{"compound": "HoN", "space_group": "Fm-3m, cubic", "system": "hole transport", "method": "r²SCAN with spin–orbit coupling", "remark": "The undoped crystal's own electrons and holes change the coefficient by 10 μV/K or more up to 10¹⁹ per cm³ at 600 K and up to 10²⁰ at 900 K, and the second set's often at heavier doping and lower temperature too. Those values, of which some even have their sign reversed, hang on the gap, and on giving electrons and holes the same relaxation time. r2SCAN usually makes a gap too narrow. In the DFT code and without spin-orbit coupling, HSE06 gives these bands a gap of 0.89 eV", "Seebeck coefficient at 600 K and a carrier concentration of 1e+18 cm⁻³ [μV K⁻¹]": -16, "Seebeck coefficient at 600 K and a carrier concentration of 1e+19 cm⁻³ [μV K⁻¹]": 362, "Seebeck coefficient at 600 K and a carrier concentration of 1e+20 cm⁻³ [μV K⁻¹]": 213, "Seebeck coefficient at 600 K and a carrier concentration of 1e+21 cm⁻³ [μV K⁻¹]": 102}
{"compound": "InGa5AsSb5", "space_group": "P3m1, trigonal", "system": "ε_[0001] = +2.4%, uniaxial", "method": "PBEsol0", "calculated band gap [eV]": 0.98}